{"compound": "Cs2LiScI6", "space_group": "P-3m1", "method": "r2SCAN+rVV10", "V_zz at the I nucleus [×10²¹ V/m²]": 16.4, "η_Q(I)": 0.44, "I quadrupolar coupling magnitude [MHz]": 273, "highest zero-field quadrupole resonance frequency of the I nuclei [MHz]": 78.9}
{"compound": "Ba₃SnN", "space_group": "P6₃/mmc", "method": "r2SCAN+rVV10", "V_zz at the N nucleus [×10²¹ V/m²]": -0.78, "η_Q(N)": 0.00, "N quadrupolar coupling magnitude [MHz]": 0.385, "highest zero-field quadrupole resonance frequency of the N nuclei [MHz]": 0.289}
{"compound": "Ba₂Zn₄SnSi₃", "space_group": "P4mm", "method": "r2SCAN meta-GGA", "V_zz at the Sn nucleus [×10²¹ V/m²]": 11.6, "η_Q(Sn)": 0.00}
{"compound": "Ba₂CaCuSb₂F₁₄", "space_group": "C2/c", "method": "r2SCAN+U", "V_zz at the Sb nucleus [×10²¹ V/m²]": -19.5, "η_Q(Sb)": 0.22, "Sb quadrupolar coupling magnitude [MHz]": 256, "highest zero-field quadrupole resonance frequency of the Sb nuclei [MHz]": 76.1}
{"compound": "Ag₂Zn₈Al", "space_group": "C2/m", "method": "r2SCAN meta-GGA", "V_zz at the Ag nucleus [×10²¹ V/m²]": -1.12, "η_Q(Ag)": 0.07, "V_zz at the Al nucleus [×10²¹ V/m²]": 0.60, "η_Q(Al)": 0.73, "Al quadrupolar coupling magnitude [MHz]": 2.14, "highest zero-field quadrupole resonance frequency of the Al nuclei [MHz]": 0.592}
{"compound": "KBa₂ReN₄", "space_group": "P2₁", "method": "r2SCAN meta-GGA", "V_zz at the K nucleus [×10²¹ V/m²]": -2.23, "η_Q(K)": 0.55, "K quadrupolar coupling magnitude [MHz]": 3.25, "highest zero-field quadrupole resonance frequency of the K nuclei [MHz]": 1.71, "V_zz at the Re nucleus [×10²¹ V/m²]": 11.1, "η_Q(Re)": 0.48}
{"compound": "W2NiB2", "space_group": "Immm", "method": "r2SCAN meta-GGA", "V_zz at the W nucleus [×10²¹ V/m²]": 5.43, "η_Q(W)": 0.88, "V_zz at the Ni nucleus [×10²¹ V/m²]": 3.20, "η_Q(Ni)": 0.75, "Ni quadrupolar coupling magnitude [MHz]": 12.5, "highest zero-field quadrupole resonance frequency of the Ni nuclei [MHz]": 6.84}
{"compound": "CsBaRhF₆", "space_group": "F4̄3m", "method": "r2SCAN meta-GGA", "V_zz at the Cs nucleus [×10²¹ V/m²]": 0.00, "V_zz at the Ba nucleus [×10²¹ V/m²]": 0.00, "V_zz at the Rh nucleus [×10²¹ V/m²]": 0.00, "V_zz at the F nucleus [×10²¹ V/m²]": 13.1, "η_Q(F)": 0.34}
{"compound": "Ba₃LaO₄", "space_group": "Pmn2₁", "method": "r2SCAN meta-GGA", "V_zz at the La nucleus [×10²¹ V/m²]": 10.9, "η_Q(La)": 0.72, "La quadrupolar coupling magnitude [MHz]": 54.2, "highest zero-field quadrupole resonance frequency of the La nuclei [MHz]": 11.0}
{"compound": "C₁₀H₁₁Cl₄GaN₂", "space_group": "Cmc2₁", "method": "r2SCAN+rVV10", "V_zz at the Ga nucleus [×10²¹ V/m²]": 0.76, "η_Q(Ga)": 0.04, "Ga quadrupolar coupling magnitude [MHz]": 3.16, "highest zero-field quadrupole resonance frequency of the Ga nuclei [MHz]": 1.58}
{"compound": "HfNi₆Al₆", "space_group": "Immm", "method": "r2SCAN meta-GGA", "V_zz at the Hf nucleus [×10²¹ V/m²]": -8.76, "η_Q(Hf)": 0.08, "Hf quadrupolar coupling magnitude [MHz]": 714, "highest zero-field quadrupole resonance frequency of the Hf nuclei [MHz]": 153}
{"compound": "RbNdTe₂", "space_group": "R3̄m", "method": "r2SCAN+rVV10", "V_zz at the Rb nucleus [×10²¹ V/m²]": -2.83, "η_Q(Rb)": 0.00, "Rb quadrupolar coupling magnitude [MHz]": 9.14, "highest zero-field quadrupole resonance frequency of the Rb nuclei [MHz]": 4.57, "V_zz at the Te nucleus [×10²¹ V/m²]": -0.084, "η_Q(Te)": 0.00}
{"compound": "Sc3Rh4Bi", "space_group": "R-3m", "method": "r2SCAN meta-GGA", "V_zz at the Bi nucleus [×10²¹ V/m²]": -6.60, "η_Q(Bi)": 0.00, "Bi quadrupolar coupling magnitude [MHz]": 67.4, "highest zero-field quadrupole resonance frequency of the Bi nuclei [MHz]": 11.2}
{"compound": "LiBaB9O15", "space_group": "R3c", "method": "r2SCAN meta-GGA", "V_zz at the Li nucleus [×10²¹ V/m²]": 0.29, "η_Q(Li)": 0.00, "Li quadrupolar coupling magnitude [MHz]": 0.283, "highest zero-field quadrupole resonance frequency of the Li nuclei [MHz]": 0.142, "V_zz at the Ba nucleus [×10²¹ V/m²]": 9.13, "η_Q(Ba)": 0.00}
{"compound": "La₇Ge₃", "space_group": "P6₃mc", "method": "r2SCAN meta-GGA", "V_zz at the Ge nucleus [×10²¹ V/m²]": -5.05, "η_Q(Ge)": 0.46, "Ge quadrupolar coupling magnitude [MHz]": 23.9, "highest zero-field quadrupole resonance frequency of the Ge nuclei [MHz]": 3.92}
{"compound": "NaC₆O₂Br₄", "space_group": "P2₁/c", "method": "r2SCAN+rVV10", "V_zz at the Na nucleus [×10²¹ V/m²]": 1.61, "η_Q(Na)": 0.83, "Na quadrupolar coupling magnitude [MHz]": 4.06, "highest zero-field quadrupole resonance frequency of the Na nuclei [MHz]": 2.25, "V_zz at the O nucleus [×10²¹ V/m²]": -15.7, "η_Q(O)": 0.34}